DFT results

crystal & symmetry & system & functional & remark & result \\
\hline
BFeMn & #62 & - & r²SCAN & - & E_above_hull 43 meV/atom; atomization energy per atom 4.96 eV per atom; DOS at EF 0.37 per eV per atom; band value of the electronic specific heat coefficient 2.61 mJ/(mol K²); volumetric mass density 7.07 g/cc \\
Ag₅Pd₄Pt & #2 & - & r²SCAN & - & E_above_hull 18 meV/atom; atomization energy per atom 3.70 eV per atom; DOS at EF 0.50 per eV per atom; band value of the electronic specific heat coefficient 11.8 mJ/(mol K²); volumetric mass density 12.03 g/cc; E_form (SOC) -0.056 eV per atom \\
Cu₂Te₃Y & #12 & - & r2SCAN+rVV10 & - & E_above_hull 59 meV/atom; atomization energy per atom 4.04 eV per atom; DOS at EF 0.42 per eV per atom; band value of the electronic specific heat coefficient 6.00 mJ/(mol K²); volumetric mass density 6.18 g/cc; E_form (SOC) -0.686 eV per atom \\
F₆Fe₂Mn & #136 & - & r2SCAN+U & - & Cv(50 K) 36.9 J/(mol K); Cv(100 K) 99.0 J/(mol K); Cv(200 K) 169.2 J/(mol K); Cv(298 K) 195.3 J/(mol K); Cv(600 K) 216.0 J/(mol K); Cv(1000 K) 221.4 J/(mol K) \\
Pt₂RhW & #119 & - & r²SCAN & - & E_above_hull 27 meV/atom; atomization energy per atom 6.47 eV per atom; DOS at EF 0.68 per eV per atom; band value of the electronic specific heat coefficient 6.40 mJ/(mol K²); volumetric mass density 18.95 g/cc; E_form (SOC) -0.261 eV per atom \\
CaRu2SiGe & I4mm & - & PBEsol+DMFT & - & γ 4.350 mJ/(mol K²) \\
ZrAuCuNi3 & R3m & - & PBEsol+DMFT & - & γ 6.306 mJ/(mol K²) \\
Ni₅Rh₂W & #12 & - & r²SCAN & - & E_above_hull 95 meV/atom; atomization energy per atom 5.28 eV per atom; DOS at EF 0.94 per eV per atom; band value of the electronic specific heat coefficient 17.68 mJ/(mol K²); volumetric mass density 11.78 g/cc; E_form (SOC) -0.017 eV per atom \\
Au₃Mg₃Pd₂ & #47 & - & r²SCAN & - & E_above_hull 23 meV/atom; atomization energy per atom 3.53 eV per atom; DOS at EF 0.32 per eV per atom; band value of the electronic specific heat coefficient 6.08 mJ/(mol K²); volumetric mass density 11.06 g/cc; E_form (SOC) -0.586 eV per atom \\
InSe₃Sn₂ & #139 & - & r2SCAN+rVV10 & - & E_above_hull 72 meV/atom; atomization energy per atom 3.41 eV per atom; DOS at EF 0.23 per eV per atom; band value of the electronic specific heat coefficient 3.18 mJ/(mol K²); volumetric mass density 6.23 g/cc; E_form (SOC) -0.457 eV per atom \\
Ti2GaAl3 & Cmmm & - & PBEsol+DMFT & - & γ 6.594 mJ/(mol K²) \\
NbW3Pt2Al6 & R3m & - & PBEsol+DMFT & - & γ 13.72 mJ/(mol K²) \\
wurtsalt N₂ZnZr & - & element: Zn & r2SCAN, harmonic, at constant volume & - & Cv (r2SCAN, harmonic, T = 298 K) 77.6 J/(mol K) \\
BaIrAuSb2 & P4/nmm & - & r2SCAN+rVV10 & - & E_above_hull 63 meV/atom; atomization energy per atom 4.55 eV per atom; DOS at EF 0.37 per eV per atom; band value of the electronic specific heat coefficient 4.35 mJ/(mol K²); volumetric mass density 10.51 g/cc; E_form (SOC) -0.694 eV per atom \\
AgIrSr₃ & #12 & - & r²SCAN & - & E_above_hull 57 meV/atom; atomization energy per atom 3.29 eV per atom; DOS at EF 0.54 per eV per atom; band value of the electronic specific heat coefficient 6.30 mJ/(mol K²); volumetric mass density 5.38 g/cc; E_form (SOC) -0.212 eV per atom \\
amorphous Cu₇₅Zr₂₅ (at.%) & - & - & r²SCAN & a learned potential made the glass; some cells are partly ordered & S_vib at T = 300 K 4.26 k_B per atom; ZPE 28.8 meV/atom \\
CoNiCu & P3m1 & - & PBEsol+DMFT & - & γ 51.33 mJ/(mol K²) \\
B₂Ta₃ & #127 & - & PET-OMAD-S (machine-learned potential) & - & lowest optical phonon frequency at Γ (imaginary shown as negative) 142.8 cm^-1; direction-averaged CLTE at 300 K 5.830 10⁻⁶/K; Grüneisen parameter at 300 K 1.590; CP(T = 300 K) 102.30 J/(mol K); entropy at 298.15 K 113.95 J/(mol K) \\
C₆Cd₂N₆Os & #162 & - & r²SCAN & - & Cv(50 K) 61 J/(mol K); Cv(100 K) 126 J/(mol K); Cv(200 K) 214 J/(mol K); Cv(298 K) 261 J/(mol K); Cv(600 K) 314 J/(mol K); Cv(1000 K) 342 J/(mol K) \\
MoSeTe₃Ti & #156 & - & PBEsol+DMFT & - & γ 5.226 mJ/(mol K²) \\
HfInN₂ & #123 & - & r²SCAN & - & direction-averaged CLTE at 300 K 9.626 10⁻⁶/K; Grüneisen parameter at 300 K 2.097; CP(T = 300 K) 86.68 J/(mol K); entropy at 298.15 K 99.92 J/(mol K) \\
C₃NTi₃V & #8 & - & PBEsol+DMFT & - & γ 7.128 mJ/(mol K²) \\
Cu₃Nb₂O₈ & #2 & - & r²SCAN & - & vibrational entropy S_vib at T = 50 K 16 J/(mol K); vibrational entropy S_vib at T = 100 K 61 J/(mol K); vibrational entropy S_vib at T = 200 K 166 J/(mol K); vibrational entropy S_vib at T = 298 K 256 J/(mol K); vibrational entropy S_vib at T = 600 K 451 J/(mol K); vibrational entropy S_vib at T = 1000 K 610 J/(mol K) \\
quadruple perovskite Cu₃Fe₄HoO₁₂ & - & - & r2SCAN+U & - & Cv(50 K) 48 J/(mol K); Cv(100 K) 142 J/(mol K); Cv(200 K) 296 J/(mol K); Cv(298 K) 380 J/(mol K); Cv(600 K) 462 J/(mol K); Cv(1000 K) 486 J/(mol K) \\